Ag on Mg's site in Ag2MgGeO4 in I-4 was studied in r²SCAN with HSE06 band edges, where its lattice relaxation energy for hole capture by the -1 charge state equals 0.38 eV.
Within r²SCAN+rVV10 with HSE06 band edges, substitutional aluminum on the germanium site in orthorhombic GeSe is found to have a lattice relaxation energy for hole capture by the -1 charge state of 0.40 eV, an average phonon energy ⟨ħω⟩ for hole trapping at a defect of charge -1 of 15 meV, a classical activation energy for non-radiative capture of a hole by the defect with charge -1 of 0.14 eV and an emission linewidth at room temperature for hole capture by the -1 charge state of 0.34 eV.
Within HSE06, an interstitial arsenic atom in beta-Ga$_{2}$O$_{3}$ in C2/m (remark: further charges may be stable) is found to have a lattice relaxation energy for hole capture by the 0 charge state of 1.28 eV, an average phonon energy ⟨ħω⟩ for hole trapping at a defect of charge 0 of 55 meV, a lower bound on the HR factor for hole capture at charge 0 of 23.3, a classical activation energy for non-radiative capture of a hole by the defect with charge 0 of 0.93 eV and an emission peak energy for radiative hole capture in charge state 0 of 2.19 eV.